First-principles data

formula; space group; case; method; remark; result
GeIr3Y4; #25; -; r²SCAN; -; "unscreened plasma frequency 2.53 eV; rms electron group velocity at EF 3.29 ×10⁵ m/s; ρλ 27.4 ×10⁻¹⁶ Ω m²; min. plasma freq. 1.51 eV; maximum plasma frequency 3.29 eV; electrical resistivity times electron mean free path (ρ·λ) for transport along the best axis 16.5 ×10⁻¹⁶ Ω m²"
Ru4AlGe3; P4/mmm; -; r²SCAN; -; theoretical energy band gap 0.00 eV
amorphous Si75Sc25 oxide; -; -; HSE; a learned potential made the glass; theoretical band gap including tail states 5.705 eV
LiMgPtSb; #216; Sb-121 Moessbauer spectrometry; r²SCAN; -; "isomer shift (IS) at the Sb site relative to InSb 1.33 mm/s; Sb quadrupole interaction eQV_zz 0.00 mm/s"
antiperovskite ClNa3O; -; (210) surface plane, top layer Na2O, then NaCl, from the bulk band edges; HSE; -; surface IP 4.81 eV
ordered Cs0.5Na0.5CdAs; #164; -; PET-OMat-S+D3(BJ) (machine-learned potential); doubtful: it relaxed to a cell whose proportions differ from the given one's by over 8%; softest optical mode frequency at q = 0 (negative if unstable) 50.06 cm^-1
Ge2IrLa; #63; -; r²SCAN; -; "elastic constant C11 164 GPa; elastic constant C12 73.2 GPa; elastic constant C13 72.4 GPa; elastic constant C22 197 GPa; elastic constant C23 99.4 GPa; elastic constant C33 176 GPa"
Ba3InPt3; #12; -; r²SCAN; -; "Ba 5p orbital occupancy per atom 6.0; band center ε_5p − EF of occupied Ba states -13.86 eV; Pt 5d orbital occupancy per atom 9.4; band center ε_5d − EF of occupied Pt states -2.78 eV; In 5s orbital occupancy per atom 1.5; band center ε_5s − EF of occupied In states -5.51 eV"
O7Pt2Tl2 pyrochlore; -; n-type conduction; HSE06 + SOC; -; "thermoelectric power (TEP) at 600 K with doping of 1e+18 per cubic centimetre -482 μV/K; thermoelectric power (TEP) at 600 K with doping of 1e+19 per cubic centimetre -287 μV/K; thermoelectric power (TEP) at 600 K with doping of 1e+20 per cubic centimetre -118 μV/K"
tetragonal CdSnP2 (101) with a tetragonal ZnSnAs2 (101) overlayer, coincidence cell 3; -; -; r2SCAN+rVV10 with dielectric-dependent hybrid r2SCAN band edges; not checked against measurements; "valence band lineup (ZnSnAs2 measured from CdSnP2) 0.45 eV; conduction band lineup (ZnSnAs2 measured from CdSnP2) -0.21 eV"
NiPt8; #139; -; r²SCAN; -; density of states at the Fermi energy 1.03 per eV per atom
Co2Ir; #71; -; r²SCAN; -; "electric field gradient Vzz at Co -1.82 ×10²¹ V/m²; modulus of the cobalt nuclear quadrupole coupling e²Qq/h 18.5 MHz; Co NQR frequency ν_NQR (highest line) 3.94 MHz"
BrCsF2; #194; -; PET-MAD-S 1.6 (machine-learned potential); without LO-TO splitting; highest-frequency Γ mode without LO–TO splitting 491 cm^-1
Cu2(SeO3)2·H2O; #14; -; r²SCAN; -; "elastic constant C11 90.4 GPa; elastic constant C12 44.1 GPa; elastic constant C13 40.5 GPa; elastic constant C22 74.3 GPa; elastic constant C23 30.5 GPa; elastic constant C33 61.2 GPa"
BaCl2Hg2O2; #127; -; r²SCAN; -; "1D u_rms(Ba) at 0 K 0.042 Å; 1D u_rms(Hg) at 0 K 0.038 Å; 1D u_rms(O) at 0 K 0.061 Å; 1D u_rms(Cl) at 0 K 0.065 Å"
HfP4Ru6; #187; -; r²SCAN; -; density of states at the Fermi energy 0.37 per eV per atom